compound & space group & method & result \\
\hline
Bi2(SeO3)3 & P21/c & r2SCAN & depth of the self-trapped electron's level 3.31 eV; electron self-trapping energy 1.31 eV; self-trapping energy of an electron on a metal or metalloid 0.00 eV \\
MgWO$_{4}$·H$_{2}$O & #14 & r2SCAN & depth of the self-trapped electron's level 2.64 eV; electron self-trapping energy 1.22 eV; depth of the level of an electron self-trapped on W 2.64 eV \\